Simulation summary

Within r2SCAN meta-GGA, Zn$_{5}$Sc (space group C2/m) is found to have a unscreened plasma energy of free electrons of 5.95 eV, a least unscreened plasma energy over polarisations of 5.38 eV, a lowest plasmon of 13.23 eV, a plasmonic quality −ε1/ε2 at 633 nm of 0.20, a sunlight absorbed by an opaque piece of 36 % and a daylight through a 10 nm film of 25 %. Zn$_{3}$La$_{4}$ (space group R-3m) was studied in r2SCAN meta-GGA, where its unscreened plasma energy of free electrons equals 3.14 eV, its lowest plasmon equals 11.67 eV, its plasmonic quality −ε1/ε2 at 633 nm equals 0.22, its sunlight absorbed by an opaque piece equals 38 %, its daylight through a 10 nm film equals 24 % and its width of hyperbolic range equals 0.00 eV. La$_{2}$Te$_{5}$ (space group Cmcm) was studied in r2SCAN+rVV10, where its unscreened plasma energy of free electrons equals 5.38 eV, its least unscreened plasma energy over polarisations equals 0.08 eV, its lowest plasmon equals 15.52 eV, its sunlight absorbed by an opaque piece equals 47 % and its width of hyperbolic range equals 1.67 eV. Within r2SCAN meta-GGA, Sn$_{4}$Ag$_{4}$Ho$_{3}$ (space group Immm) is found to have a unscreened plasma energy of free electrons of 3.05 eV, a least unscreened plasma energy over polarisations of 2.20 eV, a lowest plasmon of 12.80 eV, a sunlight absorbed by an opaque piece of 49 %, a daylight through a 10 nm film of 23 % and a width of hyperbolic range of 0.00 eV. SnP (space group P4/mmm) was studied in r2SCAN meta-GGA, where its unscreened plasma energy of free electrons equals 5.25 eV, its least unscreened plasma energy over polarisations equals 4.11 eV, its lowest plasmon equals 16.08 eV, its sunlight absorbed by an opaque piece equals 39 %, its daylight through a 10 nm film equals 10 % and its width of hyperbolic range equals 0.00 eV. CuRhCaSr (space group Amm2) was studied in r2SCAN meta-GGA, where its unscreened plasma energy of free electrons equals 2.21 eV, its least unscreened plasma energy over polarisations equals 1.98 eV, its lowest plasmon equals 6.20 eV, its plasmonic quality −ε1/ε2 at 633 nm equals 0.19, its sunlight absorbed by an opaque piece equals 47 % and its daylight through a 10 nm film equals 37 %. Within r2SCAN meta-GGA, SrRhAgP (space group P4/nmm) is found to have a unscreened plasma energy of free electrons of 4.12 eV, a least unscreened plasma energy over polarisations of 2.25 eV, a lowest plasmon of 11.87 eV, a plasmonic quality −ε1/ε2 at 633 nm of 0.55, a sunlight absorbed by an opaque piece of 44 % and a daylight through a 10 nm film of 45 %. PdSr$_{2}$Sb$_{2}$ (space group C2/m) was studied in r2SCAN+rVV10, where its unscreened plasma energy of free electrons equals 1.89 eV, its least unscreened plasma energy over polarisations equals 1.40 eV, its lowest plasmon equals 12.24 eV, its sunlight absorbed by an opaque piece equals 61 %, its daylight through a 10 nm film equals 35 % and its width of hyperbolic range equals 0.11 eV. Within r2SCAN meta-GGA, ScBiS$_{2}$ (space group R-3m) is found to have a unscreened plasma energy of free electrons of 4.42 eV, a least unscreened plasma energy over polarisations of 0.64 eV, a lowest plasmon of 7.32 eV, an interband onset of 1.32 eV, a sunlight absorbed by an opaque piece of 54 % and a daylight through a 10 nm film of 40 %. Ti$_{10}$Sb$_{7}$ (space group P-31m) was studied in r2SCAN meta-GGA, where its unscreened plasma energy of free electrons equals 1.92 eV, its least unscreened plasma energy over polarisations equals 1.82 eV, its lowest plasmon equals 17.79 eV, its plasmonic quality −ε1/ε2 at 633 nm equals 0.01, its sunlight absorbed by an opaque piece equals 46 % and its daylight through a 10 nm film equals 32 %. V$_{2}$CTe$_{2}$ (space group R-3m) was studied in r2SCAN+rVV10, where its unscreened plasma energy of free electrons equals 2.21 eV, its least unscreened plasma energy over polarisations equals 0.72 eV, its lowest plasmon equals 19.90 eV, its sunlight absorbed by an opaque piece equals 50 %, its daylight through a 10 nm film equals 30 % and its width of hyperbolic range equals 0.00 eV. Within r2SCAN meta-GGA, ScNi7 (space group Fm-3m) is found to have a unscreened plasma energy of free electrons of 4.57 eV, a lowest plasmon of 11.24 eV, a plasmonic quality −ε1/ε2 at 633 nm of 0.50, a sunlight absorbed by an opaque piece of 34 %, a daylight through a 10 nm film of 28 % and a mean interband ε2 from 800 to 2500 nm of 47. Sc2AuGa (space group P4/mmm) was studied in r2SCAN meta-GGA, where its unscreened plasma energy of free electrons equals 4.24 eV, its least unscreened plasma energy over polarisations equals 4.15 eV, its lowest plasmon equals 12.91 eV, its plasmonic quality −ε1/ε2 at 633 nm equals 0.15, its sunlight absorbed by an opaque piece equals 44 % and its daylight through a 10 nm film equals 30 %. Zn$_{2}$Ag$_{7}$Mg$_{2}$ (space group Imm2) was studied in r2SCAN meta-GGA, where its unscreened plasma energy of free electrons equals 6.85 eV, its least unscreened plasma energy over polarisations equals 6.05 eV, its lowest plasmon equals 7.31 eV, its plasmonic quality −ε1/ε2 at 633 nm equals 2.9, its sunlight absorbed by an opaque piece equals 16 % and its daylight through a 10 nm film equals 37 %. AuMg$_{2}$Ge (space group P4/mmm) was studied in r2SCAN meta-GGA, where its unscreened plasma energy of free electrons equals 9.19 eV, its least unscreened plasma energy over polarisations equals 8.10 eV, its lowest plasmon equals 13.44 eV, its plasmonic quality −ε1/ε2 at 633 nm equals 4.0, its sunlight absorbed by an opaque piece equals 13 % and its daylight through a 10 nm film equals 35 %. IrNi$_{2}$Nb (space group Pmmn) was studied in r2SCAN meta-GGA, where its unscreened plasma energy of free electrons equals 2.48 eV, its least unscreened plasma energy over polarisations equals 2.43 eV, its lowest plasmon equals 15.06 eV, its sunlight absorbed by an opaque piece equals 38 %, its daylight through a 10 nm film equals 11 % and its width of hyperbolic range equals 0.00 eV. Within r2SCAN meta-GGA, Al$_{5}$ZnNi$_{4}$ (space group P4/mmm) is found to have a unscreened plasma energy of free electrons of 5.87 eV, a least unscreened plasma energy over polarisations of 5.39 eV, a lowest plasmon of 17.67 eV, a plasmonic quality −ε1/ε2 at 633 nm of 0.69, a sunlight absorbed by an opaque piece of 34 % and a daylight through a 10 nm film of 30 %. Ir5Sn6Bi (space group I4mm) was studied in r2SCAN meta-GGA, where its unscreened plasma energy of free electrons equals 1.62 eV, its least unscreened plasma energy over polarisations equals 1.48 eV, its lowest plasmon equals 17.42 eV, its sunlight absorbed by an opaque piece equals 48 %, its daylight through a 10 nm film equals 22 % and its width of hyperbolic range equals 0.00 eV. GaInPdBa (space group R3m) was studied in r2SCAN meta-GGA, where its unscreened plasma energy of free electrons equals 4.37 eV, its least unscreened plasma energy over polarisations equals 3.10 eV, its lowest plasmon equals 2.51 eV, its width of clear window above plasmon equals 0.00 eV, its plasmonic quality −ε1/ε2 at 633 nm equals 0.73 and its sunlight absorbed by an opaque piece equals 44 %. Within r2SCAN meta-GGA, BaAg5 (space group F-43m) is found to have a unscreened plasma energy of free electrons of 3.89 eV, a lowest plasmon of 9.21 eV, a plasmonic quality −ε1/ε2 at 633 nm of 0.66, a sunlight absorbed by an opaque piece of 36 %, a daylight through a 10 nm film of 39 % and a mean interband ε2 from 800 to 2500 nm of 32. Pd3PtSn (space group Pnma) was studied in r2SCAN meta-GGA, where its unscreened plasma energy of free electrons equals 3.34 eV, its least unscreened plasma energy over polarisations equals 2.95 eV, its plasmonic quality −ε1/ε2 at 633 nm equals 0.40, its sunlight absorbed by an opaque piece equals 35 %, its daylight through a 10 nm film equals 21 % and its width of hyperbolic range equals 0.00 eV. BiAuPd$_{4}$ (space group C2/m) was studied in r2SCAN meta-GGA, where its unscreened plasma energy of free electrons equals 4.98 eV, its least unscreened plasma energy over polarisations equals 4.20 eV, its plasmonic quality −ε1/ε2 at 633 nm equals 0.51, its sunlight absorbed by an opaque piece equals 35 %, its daylight through a 10 nm film equals 27 % and its width of hyperbolic range equals 0.00 eV. Rh$_{5}$Ge$_{3}$ (space group Pbam) was studied in r2SCAN meta-GGA, where its unscreened plasma energy of free electrons equals 2.55 eV, its least unscreened plasma energy over polarisations equals 2.07 eV, its lowest plasmon equals 20.93 eV, its plasmonic quality −ε1/ε2 at 633 nm equals 0.00, its sunlight absorbed by an opaque piece equals 43 % and its daylight through a 10 nm film equals 20 %. Within r2SCAN meta-GGA, Au$_{2}$YLa (space group P4/mmm) is found to have a unscreened plasma energy of free electrons of 5.05 eV, a least unscreened plasma energy over polarisations of 4.82 eV, a lowest plasmon of 11.78 eV, a plasmonic quality −ε1/ε2 at 633 nm of 0.24, a sunlight absorbed by an opaque piece of 39 % and a daylight through a 10 nm film of 32 %. Mg$_{5}$Sc$_{3}$ (space group Im-3m) was studied in r2SCAN meta-GGA, where its unscreened plasma energy of free electrons equals 2.95 eV, its lowest plasmon equals 11.77 eV, its plasmonic quality −ε1/ε2 at 633 nm equals 0.59, its sunlight absorbed by an opaque piece equals 38 %, its daylight through a 10 nm film equals 35 % and its mean interband ε2 from 800 to 2500 nm equals 42. AgPd$_{5}$Ni$_{4}$ (space group P4/mmm) was studied in r2SCAN meta-GGA, where its unscreened plasma energy of free electrons equals 6.07 eV, its least unscreened plasma energy over polarisations equals 5.32 eV, its plasmonic quality −ε1/ε2 at 633 nm equals 0.77, its sunlight absorbed by an opaque piece equals 28 %, its daylight through a 10 nm film equals 25 % and its width of hyperbolic range equals 0.00 eV. GaPr$_{2}$ (space group Pnma) was studied in r2SCAN meta-GGA, where its unscreened plasma energy of free electrons equals 2.33 eV, its least unscreened plasma energy over polarisations equals 1.97 eV, its lowest plasmon equals 12.31 eV, its sunlight absorbed by an opaque piece equals 41 %, its daylight through a 10 nm film equals 20 % and its width of hyperbolic range equals 0.00 eV. Ga$_{4}$ZnPt$_{3}$Ba$_{2}$ (space group P-4m2) was studied in r2SCAN meta-GGA, where its unscreened plasma energy of free electrons equals 4.28 eV, its least unscreened plasma energy over polarisations equals 2.91 eV, its lowest plasmon equals 11.74 eV, its plasmonic quality −ε1/ε2 at 633 nm equals 0.37, its sunlight absorbed by an opaque piece equals 36 % and its daylight through a 10 nm film equals 28 %. Within r2SCAN meta-GGA, SnCuPd$_{2}$ (space group P4/mmm) is found to have a unscreened plasma energy of free electrons of 6.47 eV, a least unscreened plasma energy over polarisations of 5.67 eV, a lowest plasmon of 14.72 eV, a plasmonic quality −ε1/ε2 at 633 nm of 0.36, a sunlight absorbed by an opaque piece of 36 % and a daylight through a 10 nm film of 28 %. Sr2Ga3Al4Ge (space group P-4m2) was studied in r2SCAN meta-GGA, where its unscreened plasma energy of free electrons equals 4.97 eV, its least unscreened plasma energy over polarisations equals 1.68 eV, its lowest plasmon equals 13.15 eV, its sunlight absorbed by an opaque piece equals 39 %, its daylight through a 10 nm film equals 15 % and its width of hyperbolic range equals 0.42 eV. LaYAsS (space group R3m) was studied in r2SCAN+rVV10, where its unscreened plasma energy of free electrons equals 4.54 eV, its least unscreened plasma energy over polarisations equals 4.37 eV, its lowest plasmon equals 1.63 eV, its width of clear window above plasmon equals 0.46 eV, its sunlight absorbed by an opaque piece equals 54 % and its daylight through a 10 nm film equals 68 %. InTaHf$_{2}$ (space group P4/mmm) was studied in r2SCAN meta-GGA, where its unscreened plasma energy of free electrons equals 4.40 eV, its least unscreened plasma energy over polarisations equals 3.18 eV, its lowest plasmon equals 17.38 eV, its sunlight absorbed by an opaque piece equals 48 %, its daylight through a 10 nm film equals 27 % and its width of hyperbolic range equals 0.00 eV.